DFT results

Formula  Space group  Theory  Remark  Result  lab value
C8H11N7O5  P-1  r2SCAN+rVV10  -  energy above the convex hull 433 meV per atom; cohesive energy 4.50 eV/atom; crystal density 1.68 g/cc  -
KAgUCl6  P-31c, trigonal  r2SCAN+U  -  energy above the convex hull 2 meV per atom; crystal density 3.47 g/cc  -
NaGaP2S6  Fdd2, orthorhombic  r²SCAN  -  energy above the convex hull 4 meV per atom; cohesive energy 3.47 eV/atom; crystal density 2.41 g/cc  -
K2MnV2O7  P-421m, tetragonal  r2SCAN+U  -  energy above the convex hull 0.0 meV per atom; crystal density 2.81 g/cc  -
LiFe3Cl8  C2/m, monoclinic  r2SCAN+U+rVV10  -  energy above the convex hull 0.0 meV per atom; crystal density 2.98 g/cc  -
Ba2CuZnMn2F14  C2/c  r2SCAN+U  -  energy above the convex hull 23 meV per atom; crystal density 4.94 g/cc  -
Tl2CuCdCl6  I4/m  r2SCAN+rVV10  -  energy above the convex hull 29 meV per atom; cohesive energy 2.96 eV/atom; crystal density 5.33 g/cc; DFT+SOC formation energy -1.115 eV/atom  -
LaY(AsO4)2  I-4  r²SCAN  -  energy above the convex hull 24 meV per atom; cohesive energy 5.63 eV/atom; crystal density 5.60 g/cc  -
P3TeO9  Cc, monoclinic  r²SCAN  -  energy above the convex hull 69 meV per atom; cohesive energy 4.81 eV/atom; crystal density 3.35 g/cc; DFT+SOC formation energy -1.883 eV/atom  -
Pb6LaO7Br  Cmcm  r2SCAN+rVV10  -  energy above the convex hull 0.0 meV per atom; cohesive energy 4.65 eV/atom; crystal density 8.37 g/cc; DFT+SOC formation energy -1.601 eV/atom  -
MgSiO3  Pna21, orthorhombic  r²SCAN  -  energy above the convex hull 7 meV per atom; cohesive energy 6.04 eV/atom; crystal density 3.17 g/cc  MgSiO3 (phase not stated): density = 3.192 g/cm³ (298 K)
CsGdO2  R-3m, rhombohedral  r²SCAN  -  energy above the convex hull 0.0 meV per atom; cohesive energy 5.40 eV/atom; crystal density 6.99 g/cc  -
In2GeF6  P-3m1, trigonal  r²SCAN  -  energy above the convex hull 163 meV per atom; cohesive energy 3.88 eV/atom; crystal density 4.84 g/cc  -
Na2PdS2  Cmc21  r²SCAN  -  energy above the convex hull 0.0 meV per atom; cohesive energy 3.43 eV/atom; crystal density 3.61 g/cc  -
KSnPS4  P21/c  r²SCAN  -  energy above the convex hull 0.0 meV per atom; cohesive energy 3.50 eV/atom; crystal density 2.80 g/cc; DFT+SOC formation energy -0.735 eV/atom  KSnPS4 (phase not stated): density = 3.011 g/cm³ (single crystal, 100 K, calculated from X-ray cell)
C14H16O4Se  C2/c  r2SCAN+rVV10  -  energy above the convex hull 190 meV per atom; cohesive energy 4.80 eV/atom; crystal density 1.81 g/cc  -
Ba2BiAlSe5  Cmc21, orthorhombic  r2SCAN+rVV10  -  energy above the convex hull 0.0 meV per atom; cohesive energy 4.23 eV/atom; crystal density 5.64 g/cc; DFT+SOC formation energy -1.502 eV/atom  -
CaMgTi2O6  C2/c  r²SCAN  -  energy above the convex hull 71 meV per atom; cohesive energy 6.29 eV/atom; crystal density 3.40 g/cc  -
double perovskite Sr2NiIrO6  P21/c, monoclinic  r2SCAN+U  -  energy above the convex hull 0.0 meV per atom; crystal density 7.12 g/cc; DFT+SOC formation energy -2.022 eV/atom  -
C18H15ClN2  P-1, triclinic  r2SCAN+rVV10  -  energy above the convex hull 214 meV per atom; cohesive energy 5.15 eV/atom; crystal density 1.38 g/cc  -
C3H8N2O6Zn  P212121  r2SCAN+rVV10  -  energy above the convex hull 173 meV per atom; cohesive energy 4.31 eV/atom; crystal density 1.97 g/cc  -
KPbSb  P63mc, hexagonal  r2SCAN+rVV10  -  energy above the convex hull 0.0 meV per atom; cohesive energy 2.68 eV/atom; crystal density 5.47 g/cc; DFT+SOC formation energy -0.405 eV/atom  -
Ba2CaGa2O6  I4/mmm, tetragonal  r²SCAN  -  energy above the convex hull 65 meV per atom; cohesive energy 5.24 eV/atom; crystal density 5.90 g/cc  -
ordered Mg0.5Cd0.5PuO4  Cmmm, orthorhombic  r²SCAN  -  energy above the convex hull 13 meV per atom; cohesive energy 5.15 eV/atom; crystal density 7.96 g/cc; DFT+SOC formation energy -2.566 eV/atom  -
Ho6NpO12  R-3  r²SCAN  4f levels left out  energy above the convex hull 0.0 meV per atom; crystal density 9.04 g/cc; total magnetic moment μ_tot excluding 4f electrons 1 μB per formula unit  -
LaWN3  Ama2, orthorhombic  r²SCAN  -  energy above the convex hull 30 meV per atom; cohesive energy 6.44 eV/atom; crystal density 7.29 g/cc; DFT+SOC formation energy -1.179 eV/atom  -
Rb2BeSiTe4  Fddd, orthorhombic  r2SCAN+rVV10  -  energy above the convex hull 46 meV per atom; cohesive energy 3.22 eV/atom; crystal density 4.14 g/cc; DFT+SOC formation energy -0.663 eV/atom  -
ordered Sr0.5Ca0.5SnO3  Pmn21, orthorhombic  r²SCAN  -  energy above the convex hull 10 meV per atom; cohesive energy 5.23 eV/atom; crystal density 5.96 g/cc; DFT+SOC formation energy -2.476 eV/atom  -
K4Na2BiAs  P-6m2, hexagonal  r2SCAN+rVV10  -  energy above the convex hull 13 meV per atom; cohesive energy 1.96 eV/atom; crystal density 2.87 g/cc; DFT+SOC formation energy -0.505 eV/atom  -
K3Co2H9  P63/mmc, hexagonal  r²SCAN  -  energy above the convex hull 0.0 meV per atom; cohesive energy 2.61 eV/atom; crystal density 2.22 g/cc  -
CaSeO4  P6422  r²SCAN  -  energy above the convex hull 21 meV per atom; cohesive energy 4.46 eV/atom; crystal density 3.09 g/cc  CaSeO4 (tetragonal, I41/a): density = 3.93 g/cm³
Cu(SO2)2(PF6)2  Fdd2  r²SCAN  -  energy above the convex hull 34 meV per atom; cohesive energy 3.98 eV/atom; crystal density 2.84 g/cc  -